Simulation summary

| Crystal | Symmetry | Method | Result |
|---|---|---|---|
| Cl$_2$Co$_2$O$_3$Te | P2$_1$/m | r2SCAN+U+rVV10 | magnetic moment per formula unit 0.00 μB |
| Li$_4$Si$_2$Zn | R$\bar{3}$m | DFT (LDA) | total magnetic moment per formula unit 0.00 μB |